## Ni3RhGa4 in R3, no. 146
r²SCAN results
cell volume (hexagonal axes, Z = 3): 306.5 Å³

## Ba4Mg3Ag in P4/mmm, no. 123
r²SCAN results
unit cell volume (8 atoms): 318.5 Å³
volume per atom: 39.82 Å³

## BaCaCu4O6 in Pmm2, no. 25
r²SCAN results
unit cell volume: 163.7 Å³
number of formula units Z: 1

## ordered Cd0.6Hg0.4S in R3m, no. 160
CAM-B3LYP results
unit cell volume (hexagonal axes): 775.2 Å³
number of atoms in the cell: 30

## titanium oxybromide in Pmmn, no. 59
LDA results
unit cell volume: 100.4 Å³
number of formula units Z: 2

## lanthanum diarsenide in C2/m, no. 12
r²SCAN results
cell volume (12 atoms): 302.2 Å³

## NiPtZn2 in P4/mmm, no. 123
r²SCAN results
conventional cell volume (Z = 1): 51.52 Å³

## lithium gallium sulfide in I-42d, no. 122
rev-vdW-DF2 results
volume of the unit cell: 323.8 Å³
number of formula units Z: 4

## C10H4CuN5O2 in P-1
r²SCAN+rVV10 results
unit cell volume: 503.8 Å³
number of atoms in the cell: 44

## zinc-blende Si0.5Ge0.5
r²SCAN results
volume of the unit cell: 170.4 Å³
number of atoms in the cell: 8
volume per atom: 21.30 Å³

## berlinite AlPO4 in P3121
PBE results
unit cell volume: 247.4 Å³
number of atoms in the cell: 18
volume per atom: 13.74 Å³

## NbNi5 in P-62m, no. 189
r²SCAN results
cell volume V: 69.08 Å³
number of atoms in the cell: 6

## Mn4C5 in I4/m
PBEsol results
unit cell volume (Z = 2): 149.0 Å³
volume per atom: 8.276 Å³

## In8Se5S3 in P3m1, no. 156
PBE+D3(BJ) results
unit-cell volume: 450.0 Å³
number of formula units Z: 1

## vanadium(III) oxide in Ibca, no. 73
r²SCANh results
cell volume: 822.4 Å³
number of atoms in the cell: 80
volume per atom: 10.28 Å³

## Sc2Ga3 in Fdd2
r²SCAN results
volume of the conventional unit cell (Z = 8): 731.6 Å³
volume per atom: 18.29 Å³